First-principles data

[r2SCAN] monoclinic SrZrV2O8 in C2/m: dimensionless Fröhlich coupling strength for electrons = 4.10, stabilisation energy of the electron polaron = 231 meV, polaron-renormalized electron effective mass = 4.0 m_e, Frohlich coupling strength for holes = 5.75, mean longitudinal optical phonon energy = 53 meV
[r2SCAN] trigonal Ba2SrO3 in P-3m1: dimensionless Fröhlich coupling strength for electrons = 2.86, stabilisation energy of the electron polaron = 155 meV, polaron-renormalized electron effective mass = 1.0 m_e, Frohlich coupling strength for holes = 5.94, mean longitudinal optical phonon energy = 52 meV
[r2SCAN] monoclinic CuSi2P3 in Cc: dimensionless Fröhlich coupling strength for electrons = 0.095, stabilisation energy of the electron polaron = 4.7 meV, polaron-renormalized electron effective mass = 0.40 m_e, mean longitudinal optical phonon energy = 50 meV
[r2SCAN+rVV10 and r2SCAN] tetragonal MgHg4S5 in I-4m2: dimensionless Fröhlich coupling strength for electrons = 0.354, stabilisation energy of the electron polaron = 10 meV, polaron-renormalized electron effective mass = 0.069 m_e, Frohlich coupling strength for holes = 1.02, hole polaron binding energy = 29 meV, mean longitudinal optical phonon energy = 28 meV
[r2SCAN+rVV10 and r2SCAN] monoclinic SrCu2F8 in C2/m: dimensionless Fröhlich coupling strength for electrons = 7.24, mean longitudinal optical phonon energy = 32 meV
[r2SCAN] triclinic Ag2VO2(AsO4) in P-1: dimensionless Fröhlich coupling strength for electrons = 6.10, mean longitudinal optical phonon energy = 34 meV
[r2SCAN+rVV10 and r2SCAN] zero-dimensional perovskite Cs4PbBr6 in R-3c: dimensionless Fröhlich coupling strength for electrons = 6.14, mean longitudinal optical phonon energy = 15 meV
[r2SCAN] wurtz-kesterite Li2ZnSnSe4: dimensionless Fröhlich coupling strength for electrons = 0.729, stabilisation energy of the electron polaron = 24 meV, polaron-renormalized electron effective mass = 0.36 m_e, Frohlich coupling strength for holes = 1.24, hole polaron binding energy = 41 meV, mean longitudinal optical phonon energy = 32 meV